Computed values

Calculations on malayaite (CaSnSiO5) with DD-RSH-CAM yield a theoretical band gap by DD-RSH-CAM of 7.29 eV.